r²SCAN predicts that Sn3C2Si in Cm has a cell volume V of 233.5 Å³ and a number of atoms in the cell of 12.

PBEsol gives Mn5Rh in P4/mmm a cell volume V of 69.85 Å³, a number of atoms in the cell of 6 and a volume per atom of 11.64 Å³.

EAM (force field) predicts that CuW in Pm-3m has a cell volume V (2 atoms) of 28.05 Å³.

r²SCAN predicts that PrPdP in P63/mmc has a cell volume V of 123.5 Å³, a number of atoms in the cell of 6 and a volume per atom of 20.59 Å³.

PBE gives GaFe3Zr2 in R-3m a cell volume V (hexagonal axes) of 268.7 Å³ and a number of atoms in the cell of 18.

r²SCAN predicts that GeF2 in P2_12_12_1 has a cell volume V (12 atoms) of 195.7 Å³ and a volume per atom of 16.31 Å³.

PBE gives Ni2Fe3 in C2/m a cell volume V of 114.8 Å³ and a number of atoms in the cell of 10.

HSE06 gives Pt2B in P4/mmm a cell volume V of 38.45 Å³, a number of formula units Z of 1 and a volume per atom of 12.82 Å³.

r²SCAN gives Al4GaP2As3 in I-4m2 a cell volume V of 436.9 Å³ and a number of atoms in the cell of 20.

r²SCAN predicts that Mn2CuPbAgTe4 in Cmc2_1 has a cell volume V (36 atoms) of 1070 Å³ and a volume per atom of 29.72 Å³.

MACE-MPA-0 (machine-learned potential) predicts that VAlO3 in Pnma (remark: doubtful: it relaxed to a cell whose proportions differ from the given one's by over 8%) has a cell volume V of 183.3 Å³ and a number of formula units Z of 4.

r²SCAN gives melilite-type Be2Y2SiO7 a cell volume V of 252.7 Å³, a number of atoms in the cell of 24 and a volume per atom of 10.53 Å³.

r²SCAN gives CuHfSi in Pnma a cell volume V (Z = 4) of 179.8 Å³ and a volume per atom of 14.98 Å³.

r²SCAN gives Rb2GeF6 in P-3m1 a cell volume V of 140.5 Å³ and a number of formula units Z of 1.

r²SCAN predicts that Sr3(PO4)2 in P21/c has a cell volume V (Z = 2) of 456.3 Å³.

LDA gives Zr3In in P63/mmc a cell volume V (Z = 2) of 168.4 Å³.

r²SCAN predicts that InNb2Ti4 in C2/m has a cell volume V (Z = 2) of 255.1 Å³.

r²SCAN predicts that Ti2Mn3Si in P63/mmc has a cell volume V of 162.0 Å³ and a number of formula units Z of 2.

SevenNet-0 (machine-learned potential) gives GaCuC4N4 in P-43m a cell volume V of 206.0 Å³ and a number of atoms in the cell of 10.

r²SCAN predicts that Mg4In4Ga in Cm has a cell volume V (Z = 2) of 406.1 Å³.

r²SCAN gives V3O4 in I4132 a cell volume V of 577.4 Å³ and a number of atoms in the cell of 56.

mBEEF gives ZnMg2SSe2 in Imm2 a cell volume V of 288.3 Å³ and a number of atoms in the cell of 12.

r²SCAN predicts that pyrochlore Ti2Y2O7 in Fd-3m has a cell volume V of 1029 Å³ and a number of formula units Z of 8.

r²SCAN gives Zr2CaBaO6 in I-42m a cell volume V of 279.7 Å³ and a number of atoms in the cell of 20.

PET-OMat-S (machine-learned potential) gives LuCsC2O6 in C2/c a cell volume V of 632.3 Å³ and a number of formula units Z of 4.

r²SCAN predicts that Ba2C2S in P4/nmm has a cell volume V (10 atoms) of 273.1 Å³.

PBEsol gives Ta2WC3 in I4/mmm a cell volume V of 128.4 Å³ and a number of formula units Z of 2.

PBEsol gives Ag2AuVSe4 in P-42m (remark: doubtful: two programs disagree under PBEsol) a cell volume V (8 atoms) of 217.5 Å³ and a volume per atom of 27.19 Å³.

r²SCAN gives Mo3Ta5TiLa in P4/nmm a cell volume V (20 atoms) of 375.6 Å³.

LDA gives Sr4Se3S in Pm-3m a cell volume V of 225.1 Å³, a number of atoms in the cell of 8 and a volume per atom of 28.13 Å³.

r²SCAN+U predicts that Cs2TlNi2F7 in I4/mmm has a cell volume V of 395.3 Å³ and a number of atoms in the cell of 24.

rigid-ion Morse (force field) predicts that Zr2SrBaO6 in Cmmm has a cell volume V of 291.4 Å³ and a number of formula units Z of 2.